DFT results

| formula | space group | theory | result |
|---|---|---|---|
| Pd3MgCu2 | P-3m1 | HSE06 | unit cell volume 86.96 Å³; number of atoms in the cell 6 |
| tetragonal Ta3Cr | No. 123 | MACE-MPA-0 (machine-learned potential) | conventional cell volume (4 atoms) 66.16 Å³ |
| rhombohedral K2CdSe2O6 | No. 166 | LDA | unit cell volume (hexagonal axes, 33 atoms) 508.3 Å³ |
| LiHfSe2 | P-3m1 | r2SCAN | conventional cell volume (Z = 1) 79.20 Å³ |